Computed values

We ran r2SCAN+rVV10 on amorphous Si16.7O50Na33.3 (remark: a learned potential made the glass; the cells have voids) and found that its mean Born charge (Na) is 1.00 e, its mean Born charge (O) is -1.53 e and its mean Born charge (Si) is 2.62 e.

When Ni2O6PdRh (space group R3, #146) is calculated with PBEsol+DMFT, the largest lasting moment of a d shell in the paramagnet is 1.767 μB and the largest instantaneous moment of a d shell is 1.846 μB.

When NbW4 (space group I4/m, #87) is calculated with PET-OMat-S (machine-learned potential), the elastic constant C44 is 96.45 GPa, the Poisson's ratio (Hill average) is 0.320, the longitudinal speed of sound in a polycrystal is 4.992 km/s, the transverse speed of sound in a polycrystal is 2.570 km/s and the elastic Debye temperature is 336.3 K.

We ran r2SCAN+rVV10 on tetragonal Ba4Sb2O(101) covered by orthorhombic CsO(011) and found that its work of separation is 0.42 J/m², its shortest distance across is 2.51 Å and its interface dipole is -1.00 eV.

When BaBiIO2 (space group Cmcm, #63) is calculated with r2SCAN, the field gradient Vzz (I) is 5.31 ×10²¹ V/m², the field gradient's asymmetry (I) is 0.18, the quadrupole coupling size (I) is 88.3 MHz and the highest NQR line (I) is 26.3 MHz.

When a random alloy of Nb0.5Zr0.5C (space group Fm-3m) is calculated with r2SCAN, the volume is 12.1 Å³ per atom.

We ran HISS+SOC on a (010)-oriented surface of AgSbSe (space group Pnma, #62) (film 4.3 angstroms in thickness) and found that its computed band gap is 0.90 eV.

We ran r2SCAN+U on Br6Fr2LiPu (space group Fm-3m, #225) and found that its energy above hull is 0.0 meV/atom and its density is 5.44 g/cm³.

We ran r2SCAN on a complex of Li substituting for Al and Y substituting for Al (Li_Al–Y_Al) in wurtzite AlN (space group P63mc, #186) (remark: the host may rearrange around Li_Al–Y_Al(+2)) and found that its binding energy (positive if they attract) (Li_Al(+1) + Y_Al(+1) → Li_Al–Y_Al(+2)) is 0.29 eV.

We ran r2SCAN on O4SeTe (space group Cc, #9) and found that its elastic constant (C44) is 29.2 GPa, its elastic constant (C55) is 45.8 GPa, its elastic constant (C66) is 25.1 GPa, its elastic constant (C15) is 53.8 GPa, its elastic constant (C25) is -1.0 GPa and its elastic constant (C35) is 17.1 GPa.

We ran PBEsol+U on EuHgS4Sn (space group Ama2, #40) and found that its elastic constant (C11) is 60.3 GPa, its elastic constant (C12) is 23.0 GPa, its elastic constant (C13) is 27.2 GPa, its elastic constant (C22) is 55.1 GPa, its elastic constant (C23) is 25.2 GPa and its elastic constant (C33) is 96.2 GPa.

When Co4Ga8Sc (space group I4/mmm, #139) is calculated with r2SCAN, the field gradient Vzz (Sc) is 2.67 ×10²¹ V/m², the field gradient's asymmetry (Sc) is 0.00, the quadrupole coupling size (Sc) is 14.2 MHz, the highest NQR line (Sc) is 3.04 MHz, the field gradient Vzz (Co) is 0.65 ×10²¹ V/m² and the field gradient's asymmetry (Co) is 0.17.

We ran r2SCAN on PtSn4 on ZnTe(110) and found that its interface energy is 0.57 J/m².

When P-4m2 AlInAs2(100) [zincblende (110)] on P-4m2 AlGaAs2(100) [zincblende (110)] is calculated with r2SCAN+rVV10 with dielectric-dependent hybrid r2SCAN band edges (remark: not checked against measurements), the valence offset (film less substrate) is 0.15 eV and the conduction offset (film less substrate) is -0.12 eV.

When SnTi6Zn (space group P4/mmm, #123) (+1.5% equibiaxial strain in (001)) is calculated with PBEsol, the computed band gap is 0.00 eV.

We ran r2SCAN on a neutral O-site vacancy (V_O) in Ga2GeO5 (space group Cmcm, #63) (8f (0, 0.05, 0.62), under oxygen-rich growth conditions) and found that its unrelaxed formation energy is 5.28 eV and its change of net moment is 0.0 μB.

We ran r2SCAN on Cu and Zn on each other's sites in Cu6ZnO8 (space group Fm-3m) (charge: 0) and found that its energy to exchange two nearby atoms is 1.13 eV.

When amorphous La/Al-doped Y2O3 (8 cation % La and 6 cation % Al) is calculated with r2SCAN+rVV10 (remark: a learned potential made the glass), the mean Born charge (Al) is 2.66 e, the mean Born charge (La) is 4.01 e, the mean Born charge (O) is -2.44 e and the mean Born charge (Y) is 3.69 e.

We ran r2SCAN on GeLiRuV (space group F-43m, #216) and found that its shear modulus is 82 GPa and its Young's modulus is 214 GPa.

When CrNiS4Ti (space group Imma, #74) is calculated with PBEsol+DMFT at 600 K with a fixed double counting, the magnetic ions' share of the states at the poorer edge of the gap by DMFT, taken as 0 if there is no gap or a wide band sets it is 0.00 %.

When As4FeV3 (space group Pm, #6) is calculated with r2SCAN, the log moment slope with log volume is 1.19 and the hydrostatic bulk modulus is 95.0 GPa.

We ran HSE06 on Pb3ZnSTe3 (space group Amm2) and found that its computed band gap is 1.19 eV.

When Cl4I2Rb2Tc (space group I4/mmm, #139) is calculated with HSE06, the computed band gap is 2.56 eV.

When Ag4CdGe2S7 (space group Cc, #9) is calculated with r2SCAN, the shear modulus is 14.8 GPa, the Young's modulus is 40.6 GPa, the Poisson ratio is 0.37, the density is 4.78 g/cm³, the hydrostatic bulk modulus is 52.5 GPa and the universal anisotropy index is 0.29.